Simulation summary

Formula & Symmetry & Functional & Result \\
\hline
monoclinic La$_3$Ge$_4$Si$_2$ & C2/m, no. 12 & DFT (r2SCAN) & energy above the ground-state hull 69 meV per atom; cohesive energy (E$_{coh}$) 4.75 eV/atom; DOS at E$_F$ 0.61 per eV per atom; unrenormalised electronic heat capacity coefficient 12.87 mJ/(mol K²); mass per unit volume 6.04 g/cc \\
rhombohedral Hf$_2$AuP & R$\bar{3}$m, no. 166 & DFT (r2SCAN) & energy above the ground-state hull 106 meV per atom; cohesive energy (E$_{coh}$) 5.79 eV/atom; DOS at E$_F$ 0.36 per eV per atom; unrenormalised electronic heat capacity coefficient 3.44 mJ/(mol K²); mass per unit volume 12.56 g/cc; formation enthalpy with spin-orbit coupling -0.921 eV/atom \\
trigonal TiTaInC & P$\bar{3}$m1, no. 164 & DFT (r2SCAN) & energy above the ground-state hull 24 meV per atom; cohesive energy (E$_{coh}$) 6.31 eV/atom; DOS at E$_F$ 0.31 per eV per atom; unrenormalised electronic heat capacity coefficient 2.88 mJ/(mol K²); mass per unit volume 9.68 g/cc; formation enthalpy with spin-orbit coupling -0.648 eV/atom \\
Zr6CrIn2 & P-62m & DFT (r2SCAN) & energy above the ground-state hull 84 meV per atom; cohesive energy (E$_{coh}$) 4.89 eV/atom; DOS at E$_F$ 0.84 per eV per atom; unrenormalised electronic heat capacity coefficient 17.73 mJ/(mol K²); mass per unit volume 6.86 g/cc \\